Calculated properties

According to DFT (r2SCAN), CmIO<sub>5</sub> in C2/c has a total magnetic moment of 0.00 μB per formula unit.

According to r²SCAN+rVV10, SrCuCmSe<sub>3</sub> in Cmcm has a total magnetic moment of 0.00 μB per formula unit.

According to r²SCAN+rVV10, CmHCl<sub>2</sub> in R3m has a total magnetic moment of 0.00 μB per formula unit.